Simulation summary

r²SCAN and r²SCAN+rVV10 predicts that CaY2Se2S2 in P2/m has a highest LO frequency of the IR-active modes of 348 cm^-1.
r2SCAN meta-GGA gives Al₄Ga₂O₉ in P3̄c1, #165 (300 K) an intragrain lattice thermal conductivity along a for a grain size of 100 nm of 8.3 W/(m·K), a b-axis lattice thermal conductivity of a single 100 nm grain of 8.3 W/(m·K) and an intragrain lattice thermal conductivity along c for a grain size of 100 nm of 8.6 W/(m·K).
r²SCAN+rVV10 gives PbSeHI in P6₃mc, #186 a m_e* in the ab plane of 0.34 m0 and an effective mass of electrons along the crystallographic c axis of 4.8 m0.
LDA+U predicts that NiCuO₂ in C2/m, #12 (120° spiral magnetic order) has a maximum site-projected spin moment of 1.637 μ_B.
r2SCAN meta-GGA gives Ir₇Hf₄Ge₆ in Im3̄m, #229 (remark: metallic, and in good metals electrons carry most of the heat) a K/μ of 2.13, a compressional wave velocity of 4.86 km/s, a shear wave velocity of 2.61 km/s, an average acoustic velocity of 2.91 km/s, a T_D of 345 K and a κ_ph,min of 0.89 W/(m·K).
r2SCAN meta-GGA gives Ga₂CoNb₆ in P6̄2m, #189 (remark: metallic, and in good metals electrons carry most of the heat) a K/μ of 2.18, a compressional wave velocity of 5.98 km/s, a shear wave velocity of 3.19 km/s, an average acoustic velocity of 3.57 km/s, a T_D of 416 K and a κ_ph,min of 1.1 W/(m·K).
MACE-MPA-0 (machine-learned potential) predicts that NiGe in P213 has a minimum optical phonon frequency ω_min at the Γ point (imaginary modes negative) of 91.88 cm^-1.
r2SCAN meta-GGA predicts that GaScO₃ in P6₃cm, #185 has a static k value of 15.